Computed values

Al5Mn (P-62m) / r2SCAN meta-GGA / net magnetisation per formula unit 0.00 μ_B
KLaP2Se6 (P21/c) / r2SCAN+rVV10 / magnetic moment 0.00 μB per formula unit
AcInN2 (P63/mmc) / r2SCAN meta-GGA / net moment 0.00 μB/formula unit
Ga4N5Sc (P3m1) / r2SCAN+rVV10 / net magnetic moment 0.00 μB/formula unit
Ba4CoCuO6 (C2/m) / LDA+U (remark: another spin order may be lower) / net moment per formula unit 1.97 μB
HfZrCS (P-3m1) / r2SCAN meta-GGA / magnetic moment per formula unit 0.00 μB
orthorhombic perovskite F3MnNa / revPBE (remark: in its own antiferromagnetic order) / magnetic moment 0.00 μB per formula unit
Ir3Mn5Pd4 (P4/mmm) / r2SCAN meta-GGA / total magnetization 4.28 μB per formula unit
AlF6KNa2 (R3) / r2SCAN meta-GGA / magnetic moment 0.00 μB/formula unit
RbNaZnO2 (C2/c) / r2SCAN meta-GGA / magnetic moment 0.00 μB/formula unit
In8O8Pb (Fm-3m) / DFT (PBEsol) / net magnetisation per formula unit 0.00 μ_B
SrFe2HfO6 (R32) / r2SCAN meta-GGA (remark: another spin order may be lower) / magnetic moment per formula unit 9.99 μB
Na4HgCd2Zn (P-4m2) / r2SCAN meta-GGA / total magnetic moment per formula unit 0.00 μB
Sr2TiRuO6 (Fm-3m) / r2SCAN meta-GGA / net magnetic moment 2.0 μB per formula unit
Fe2ITh2 (P63/mmc) / r2SCAN meta-GGA (remark: the magnetic order is undecided) / total magnetic moment 0.00 μB per formula unit
GeRuSm (P4/nmm) / DFT (PBEsol) (remark: other calculations of this phase find no net moment) / net magnetisation per formula unit 6.00 μ_B
AgF4Sr (I4/mcm) / DFT (PBE) / magnetic moment per formula unit 0.00 μB
TaVOs (I4mm) / r2SCAN meta-GGA / net magnetic moment 0.00 μB/formula unit
F6Na3Sc (Ia-3) / r2SCAN+rVV10 / net magnetic moment 0.00 μB/formula unit
AlCo6Ga (P4/mmm) / r2SCAN meta-GGA (remark: another spin order may be lower) / magnetic moment 9.49 μB/formula unit
Bi4Cs4PbSn (I222) / HSE06 hybrid DFT / magnetic moment 0.00 μB/formula unit
Ba2O5PdTi (P4/mmm) / r2SCAN+rVV10 / net moment 0.00 μB/formula unit
CrSb2Se6 (R3) / HSE06 hybrid DFT (remark: another spin order may be lower) / total magnetization 2.10 μB per formula unit
Ba3Lu2O6 (Pmmn) / r2SCAN meta-GGA / magnetic moment 0.00 μB per formula unit